Calculated properties

PET-OMAD-S (machine-learned potential) gives ordered In0.25Al0.75Sb (R3m) an average volume per atom of 30.4 A^3/atom.